Computed values

Calculations on the P 2p3/2 core level of Ga3AlP4 (P-43m) with HSE06 hybrid DFT yield a binding energy relative to the valence band maximum of 127.79 eV. Calculations on the Al 2p core level of Ga3AlN4 (Cm) (reference: aluminium, in space group 225) with r2SCAN meta-GGA yield a binding energy relative to the valence band maximum of 71.79 eV, a core-level binding energy shift of -0.91 eV, an initial-state shift of -2.65 eV and a final-state contribution to the CLS of 1.74 eV. With r2SCAN meta-GGA, we obtain for the B 1s core level of Al3BN4 (Cm) (reference: ZrB2, in space group 191) a binding energy relative to the valence band maximum of 189.40 eV, a core-level binding energy shift of 1.50 eV, an initial-state shift of 0.06 eV and a final-state contribution to the CLS of 1.43 eV. With HSE06 hybrid DFT, we obtain for the O 1s core level of alpha-Ga2O3 (R-3c) a binding energy relative to the valence band maximum of 526.78 eV. With r²SCAN+U, we obtain for the Sr 3d5/2 core level of Sr2YbMoO6 (P21/c) a binding energy relative to the valence band maximum of 133.24 eV. Calculations on the Ga 2p3/2 core level of Sr3Ga4O9 (P-1) with HSE06 hybrid DFT yield a binding energy relative to the valence band maximum of 1111.67 eV. With HSE06 hybrid DFT, we obtain for the O 1s core level of orthorhombic copper germanate a binding energy relative to the valence band maximum of 527.95 eV. With r2SCAN meta-GGA, we obtain for the O 1s core level of beta-lutetium pyrosilicate (reference: IrO2, in space group 136) a binding energy relative to the valence band maximum of 528.76 eV, a core-level binding energy shift of -1.24 eV, an initial-state shift of -3.83 eV and a final-state contribution to the CLS of 2.59 eV. With HSE06 hybrid DFT, we obtain for the Ge 3d5/2 core level of orthorhombic GeS (Pnma) a binding energy relative to the valence band maximum of 29.33 eV. Calculations on the Cl 2p core level of TlCaCo2Cl8 (P-1) (reference: BiOCl, in space group 129) with r2SCAN meta-GGA yield a binding energy relative to the valence band maximum of 195.99 eV, a core-level binding energy shift of 0.49 eV, an initial-state shift of 0.95 eV and a final-state contribution to the CLS of -0.46 eV. With r2SCAN meta-GGA, we obtain for the O 1s core level of SrAg2P4O12 (P4/nbm) (reference: IrO2, in space group 136) a binding energy relative to the valence band maximum of 531.13 eV, a core-level binding energy shift of 1.13 eV, an initial-state shift of -1.67 eV and a final-state contribution to the CLS of 2.80 eV. Calculations on the Ag 3d core level of Cs2AgNbSe4 (Fddd) (reference: silver, in space group 225) with r2SCAN meta-GGA yield a binding energy relative to the valence band maximum of 367.76 eV, a core-level binding energy shift of -0.54 eV, an initial-state shift of -1.39 eV and a final-state contribution to the CLS of 0.86 eV.